Calculated properties

When a (100)-oriented surface of Ga(NH3)F3 [Aem2] (top layer half a plane of F, then H, from the bulk band edges) is calculated with r2SCAN+rVV10, the E_vac − E_CBM is 2.48 eV.

When the (001) surface of GdAu [Cmcm] (ending in GdAu over GdAu) is calculated with r2SCAN, the on-site magnetic moment μ of the outermost Gd atoms is 7.22 μ_B.

When Tl8Pb [I4/mmm] is calculated with r2SCAN, the interband imaginary permittivity ε″ at 0.5 eV is 83, the interband imaginary permittivity ε″ at 0.75 eV is 34, the interband imaginary permittivity ε″ at 1 eV is 27, the interband imaginary permittivity ε″ at 1.25 eV is 23, the interband imaginary permittivity ε″ at 1.5 eV is 20 and the interband imaginary permittivity ε″ at 2 eV is 17.

We ran r2SCAN on MgNiAu6 [P4/mmm] and found that its Ni local moment is 0.28 μ_B.

We ran r2SCAN+rVV10 on La4MgTe7 [Cm] and found that its stiffness coefficient c46 is 1.7 GPa.

We ran r2SCAN+U on Rb3FeF6 [Fm-3m] and found that its maximum integrated spin magnetization within an atomic sphere is 4.09 μ_B.

When Sr2Pt(OH)8 [P21/c] is calculated with r2SCAN, the platinum 5d occupation number per atom is 7.7, the barycentre of the filled part of the Pt 5d band referenced to the valence band edge Ev is -3.25 eV, the oxygen 2p occupation number per atom is 5.1, the barycentre of the filled part of the O 2p band referenced to the valence band edge Ev is -3.34 eV, the hydrogen 1s occupation number per atom is 0.3 and the barycentre of the filled part of the H 1s band referenced to the valence band edge Ev is -6.13 eV.

When NbRuPtPd [Pmmm] is calculated with r2SCAN (remark: doubtful: differences from other cells or methods may come from unequal k-meshes, smearings or other settings), the wavenumber of the lowest-lying optical phonon at the Brillouin zone centre (negative if imaginary) is 100.8 cm-1.

We ran r2SCAN, by a search for non-collinear orders on NbFeB [P-62m] and found that its total magnetization from a noncollinear calculation is 0.00 μB per formula unit.

When Ti3MnRh2Ga3 [P-62m] is calculated with r2SCAN, the magnitude of e²qQ/h at the Mn site is 17.6 MHz, the maximum manganese nuclear quadrupole resonance (NQR) frequency is 5.27 MHz, the EFG tensor eigenvalue Vzz for Rh is 5.24 ×10²¹ V/m², the Rh quadrupolar asymmetry parameter ηQ is 0.00, the EFG tensor eigenvalue Vzz for Ga is 4.66 ×10²¹ V/m² and the Ga quadrupolar asymmetry parameter ηQ is 0.37.

We ran r2SCAN+rVV10 on In4S3 [Pnnm] and found that its shear modulus μ is 19.9 GPa, its modulus of elasticity is 50.5 GPa, its Poisson's ratio (μ) is 0.27, its mass density is 5.20 g/cc, its bulk modulus −V(∂P/∂V) is 35.0 GPa and its universal anisotropy index A^U is 0.53.

When C24H20N2O10Pb2 [P-1] is calculated with r2SCAN+rVV10, the stiffness coefficient c45 is -1.3 GPa, the stiffness coefficient c46 is -1.4 GPa and the stiffness coefficient c56 is 2.2 GPa.

When I4/mcm RbN3(100) on Fm-3m ZrO2(111) is calculated with r2SCAN+rVV10, the interface separation energy is 0.558 J m-2, the minimum atom–atom distance between film and substrate is 2.25 Å and the interfacial dipole is -1.12 eV.

We ran r2SCAN on chalcopyrite magnesium germanium arsenide and found that its specific heat c at room temperature is 0.374 J/(g K).

When Mg on Ho's site in CsHoCdTe3 [Cmcm] is calculated with r2SCAN+rVV10 with HSE06 band edges (remark: further charges may be stable), the number of unpaired electrons outside 4f shells in charge state 0 is 1 and the number of unpaired electrons outside 4f shells in charge state -1 is 0.00.

We ran r2SCAN on SrNiP [P213] and found that its stiffness coefficient c11 is 118 GPa, its stiffness coefficient c12 is 66.6 GPa and its stiffness coefficient c44 is 48.5 GPa.